Pnma PtSi(100) on P212121 KAs(001) by r2SCAN+rVV10 => shortest distance across 2.44 Å, interface dipole 3.27 eV
Ta6NiGa2 (P-62m, No. 189) by r²SCAN => resistivity times mean free path along worst axis 58.8 ×10⁻¹⁶ Ω m²
Cu2O3 (R-3c, No. 167) by r²SCAN => electrons per atom (filled shells, Cu 3d) 8.9, band centre from the valence band top (filled shells, Cu 3d) -3.65 eV, electrons per atom (filled shells, O 2p) 5.0, band centre from the valence band top (filled shells, O 2p) -3.46 eV
FeF4 (P212121, No. 19) by r2SCAN+U => elastic constant (C44) 30.0 GPa, elastic constant (C55) 32.4 GPa, elastic constant (C66) 28.8 GPa
Hf2TiCrN4 (Pmm2, No. 25), +0.8% isotropic strain within the (100) plane by SevenNet-l3i5 (machine-learned potential) => volume 11 Å³ per atom
Mg3Ga2 (P4/mbm, No. 127) by r²SCAN => colour CIELAB (L*) 91, colour CIELAB (a*) 2, colour CIELAB (b*) 3, colour CIELAB (C*) 4
NbCuZn (Cmcm, No. 63) by HSE => computed band gap 0.0 eV
AlSbO4 (C2/m, No. 12) by derived from HSE06, and from the study of self-trapping (r2SCAN, with the carrier's self-interaction removed), with any spin-orbit correction => computed band gap, with any spin-orbit shift, less the depth of the self-trapped hole's level 1.74 eV
Ba6AsSe2I3 (C2/m) by r2SCAN+rVV10 => computed band gap with spin-orbit coupling 0.00 eV
thiospinel NiRh2S4, interstitial sulfur diffusion, path: the easiest by r2SCAN on a learned potential's paths => migration barrier 0.49 eV
NaTl3Mn2Br9 (P-3m1) by HSE => computed band gap 0.0 eV
Nb4TaC4 (I4/m) by r²SCAN => density 9.023 g/cm³, mean distance to the nearest neighbour 2.133 Å, lattice constant a 6.997 Å, lattice constant c 4.515 Å, mean distance from the Ta site to its 4 nearest neighbours 2.200 Å
PdBiSn (R3m, No. 160) by revTPSS => density of states within about 0.2 eV of the Fermi level 0.487 states/eV per atom
Na3CeZr2Te6 (C2/m, No. 12) by r2SCAN+rVV10 => nearest neighbours (Zr–Te) 2.94 Å, nearest neighbours (Na–Te) 3.07 Å, nearest neighbours (Ce–Te) 3.14 Å
perovskite ZnGeO3 (Pnma, No. 62) by r²SCAN => formation energy -1.7 eV per atom
Pb(111) in contact with Al-ended 211 MAX-structured Ta2AlC(0001) by r2SCAN+rVV10 => work of separation 1.59 J/m², work of adhesion (at most twice the metal's surface energy) 0.93 J/m², contact angle 0 degrees, spacing 2.64 Å